Computed values

Formula & Functional & Remark & κ_min (Cahill-Pohl, 300 K) [W/(m·K)] & High-temperature limit of the Cahill-Pohl minimum thermal conductivity [W/(m·K)] & Longitudinal elastic wave speed [km/s] & Shear sound velocity [km/s] \\
\hline
amorphous Ge60Bi34Si6 oxide & r2SCAN+rVV10 & a learned potential made the glass & 0.63 & 0.66 & 3.35 & 1.90 \\